DFT results

1. Pt8AuB5 (C2/m): r2SCAN volume of the conventional unit cell 364.0 Å³, number of atoms in the cell 28